Computed values

CaCuSiO₄·H₂O [#14] by r²SCAN → electron mass (at 13° from [101]) 7.9 m_e, electron mass (at 16° from [10−1]) 41 m_e